First-principles data

formula  space group  theory  result
rhombohedral CuAlO2 (cuprous aluminate)  R3m  DFT (LDA)  cell volume (hexagonal axes) 127.5 Å³; number of formula units Z 3
L1₂-ordered AgPt3  -  DFT (PBE)  volume of the conventional unit cell 64.06 Å³; number of formula units Z 1
trigonal Cd1 Sb2 Zn2  P-3m1  DFT (r2SCAN)  cell volume V 120.7 Å³; number of atoms in the cell 5
hexagonal Ca1 Cd1 O1 S1  P6_3mc  DFT (r2SCAN)  volume of the conventional unit cell (Z = 2) 157.5 Å³